Compound  Symmetry  Theory  Result
tetragonal Ni6SnAs  P4/mmm, no. 123  r²SCAN  Vzz(Sn) 1.10 ×10²¹ V/m²; asymmetry parameter of the electric field gradient at Sn 0.00; Vzz(As) -1.02 ×10²¹ V/m²; asymmetry parameter of the electric field gradient at As 0.00; As quadrupolar coupling magnitude 7.64 MHz; highest As NQR frequency 3.82 MHz
monoclinic Au6Zn2Ge  C2/m, no. 12  r²SCAN  Vzz(Zn) 3.72 ×10²¹ V/m²; asymmetry parameter of the electric field gradient at Zn 0.33; Zn quadrupolar coupling magnitude 11.0 MHz; highest Zn NQR frequency 3.23 MHz; Vzz(Ge) 10.2 ×10²¹ V/m²; asymmetry parameter of the electric field gradient at Ge 0.57
Sr6As2PSe  P21/c  r²SCAN+rVV10  Vzz(As) -5.28 ×10²¹ V/m²; asymmetry parameter of the electric field gradient at As 0.76; As quadrupolar coupling magnitude 39.7 MHz; highest As NQR frequency 21.7 MHz; Vzz(P) 2.75 ×10²¹ V/m²; asymmetry parameter of the electric field gradient at P 0.79
Sc5GaGe2  I4/mcm  r²SCAN  Vzz(Ga) 0.16 ×10²¹ V/m²; asymmetry parameter of the electric field gradient at Ga 0.00; Ga quadrupolar coupling magnitude 0.649 MHz; highest Ga NQR frequency 0.325 MHz; Vzz(Ge) 6.76 ×10²¹ V/m²; asymmetry parameter of the electric field gradient at Ge 0.50
triclinic Fe5Co2  P-1, no. 2  r²SCAN  Vzz(Co) -1.92 ×10²¹ V/m²; asymmetry parameter of the electric field gradient at Co 0.95; Co quadrupolar coupling magnitude 19.5 MHz; highest Co NQR frequency 3.77 MHz
BaCa4Au4  P42/n  r²SCAN  Vzz(Ba) 9.27 ×10²¹ V/m²; asymmetry parameter of the electric field gradient at Ba 0.00; Ba quadrupolar coupling magnitude 52.9 MHz; highest Ba NQR frequency 26.4 MHz; Vzz(Ca) -1.64 ×10²¹ V/m²; asymmetry parameter of the electric field gradient at Ca 0.77
CuFe2Se4  Fd-3m  r²SCAN  Vzz(Cu) 0.09 ×10²¹ V/m²; asymmetry parameter of the electric field gradient at Cu 0.00; Cu quadrupolar coupling magnitude 0.471 MHz; highest Cu NQR frequency 0.236 MHz; Vzz(Fe) -6.31 ×10²¹ V/m²; asymmetry parameter of the electric field gradient at Fe 0.80
rhombohedral Cs2Pb(CO3)2  R-3m, no. 166  r²SCAN  Vzz(Cs) 10.4 ×10²¹ V/m²; asymmetry parameter of the electric field gradient at Cs 0.00; Cs quadrupolar coupling magnitude 0.865 MHz; highest Cs NQR frequency 0.185 MHz; Vzz(Pb) 12.6 ×10²¹ V/m²; asymmetry parameter of the electric field gradient at Pb 0.00
monoclinic Ba2NpO2(PO4)2  C2/m, no. 12  r²SCAN+U  Vzz(Ba) 7.69 ×10²¹ V/m²; asymmetry parameter of the electric field gradient at Ba 0.19; Ba quadrupolar coupling magnitude 43.9 MHz; highest Ba NQR frequency 22.1 MHz; Vzz(P) -2.91 ×10²¹ V/m²; asymmetry parameter of the electric field gradient at P 0.83
K5NaO2Se  P4/mmm  r²SCAN+rVV10  Vzz(Na) -6.15 ×10²¹ V/m²; asymmetry parameter of the electric field gradient at Na 0.00; Na quadrupolar coupling magnitude 15.5 MHz; highest Na NQR frequency 7.73 MHz; Vzz(O) 1.56 ×10²¹ V/m²; asymmetry parameter of the electric field gradient at O 0.00
hexagonal ScCr6P4  P-6m2, no. 187  r²SCAN  Vzz(Sc) -0.70 ×10²¹ V/m²; asymmetry parameter of the electric field gradient at Sc 0.76; Sc quadrupolar coupling magnitude 3.71 MHz; highest Sc NQR frequency 0.746 MHz
orthorhombic Mg6Rh5Ga  Immm, no. 71  r²SCAN  Vzz(Ga) 5.51 ×10²¹ V/m²; asymmetry parameter of the electric field gradient at Ga 0.49; Ga quadrupolar coupling magnitude 22.8 MHz; highest Ga NQR frequency 11.8 MHz